Simulation summary

At the PBEsol level, NaYW2O8 [I-4] (on the lattice of NaBiW2O8) shows a min. optical phonon freq. at Γ (imag. as negative) of 78.48 cm^-1.
According to r2SCAN, Al2O3 [No. 61] (evaluated at temperature T = 300 K) has a frequency at which the normalised accumulated lattice thermal conductivity reaches 50% of 142 cm^-1 and a frequency at which the normalised accumulated lattice thermal conductivity reaches 90% of 325 cm^-1.
At the r2SCAN level, ordered Hg0.25Zn0.75Se [No. 156] shows a cell volume per atom of 24.3 Å³ per atom.
According to r2SCAN, NiBa2F6 [No. 164] has a cell volume per atom of 14.3 Å³ per atom.